crystal & space group & method & 450 nm reflectance [%] & 550 nm reflectance [%] & 633 nm reflectance [%] & 650 nm reflectance [%] \\
\hline
La1 Sn2 Te4 & Cmcm, no. 63 & r2SCAN+rVV10 & 48 & 49 & 49 & 48 \\
Ga6 In1 Mg2 & Immm, no. 71 & DFT (r2SCAN) & 73 & 70 & 70 & 70 \\
Ga6 Mg2 Pt1 & C2/m, no. 12 & DFT (r2SCAN) & 66 & 71 & 70 & 70 \\
MgAgAuIn & F-43m & DFT (r2SCAN) & 79 & 71 & 68 & 68 \\
Sr2FeSnO6 & Fm-3m & r2SCAN+U & 12 & 9 & 6 & 8 \\
Al2 Ni1 Ru1 & Fm$\bar{3}$m, no. 225 & DFT (r2SCAN) & 45 & 47 & 50 & 50 \\
La1 Sr7 & Fm$\bar{3}$m, no. 225 & DFT (r2SCAN) & 61 & 63 & 60 & 59 \\
Au1 Ga2 Zr2 & C2/m, no. 12 & DFT (r2SCAN) & 44 & 47 & 50 & 50 \\
Al1 Rh1 Ti1 & P$\bar{6}$2m, no. 189 & DFT (r2SCAN) & 50 & 58 & 53 & 54 \\
Hf1 Rh1 Si2 & Cmcm, no. 63 & DFT (r2SCAN) & 48 & 51 & 52 & 53 \\
Ca2 Pt3 Si4 Zr1 & P$\bar{4}$m2, no. 115 & DFT (r2SCAN) & 49 & 52 & 57 & 57 \\
Sb4 Te7 Y1 & P$\bar{3}$m1, no. 164 & r2SCAN+rVV10 & 60 & 61 & 59 & 58 \\
Cu1 Mn1 Pd2 & Fm$\bar{3}$m, no. 225 & DFT (r2SCAN) & 47 & 55 & 62 & 63 \\
Ba1 Ge1 In1 Mg2 & I4mm, no. 107 & DFT (r2SCAN) & 47 & 48 & 53 & 53 \\
Ca1 La2 Mg5 & I4/mmm, no. 139 & DFT (r2SCAN) & 57 & 65 & 63 & 63 \\
Pd1 Ta1 Te5 & Cmcm, no. 63 & r2SCAN+rVV10 & 40 & 46 & 50 & 50 \\
CaScIn2 & P4/mmm & DFT (r2SCAN) & 53 & 55 & 52 & 52 \\
Pd1 Pt1 Y1 Zn1 & R3m, no. 160 & DFT (r2SCAN) & 49 & 51 & 56 & 57 \\
Al1 Au1 Zr6 & P4/mmm, no. 123 & DFT (r2SCAN) & 53 & 58 & 63 & 64 \\
Ba1 Pd2 Zn5 & Immm, no. 71 & DFT (r2SCAN) & 67 & 76 & 80 & 80 \\
La2Pd3Al & P63/mmc & DFT (r2SCAN) & 48 & 58 & 61 & 62 \\
Pd2 Pt1 Sr2 & C2/c, no. 15 & DFT (r2SCAN) & 46 & 45 & 47 & 46 \\
Cu2 Ru1 Y4 Zn1 & R$\bar{3}$m, no. 166 & DFT (r2SCAN) & 42 & 46 & 50 & 49 \\
Ag1 Sn1 Sr2 & P4/mmm, no. 123 & DFT (r2SCAN) & 48 & 52 & 54 & 56 \\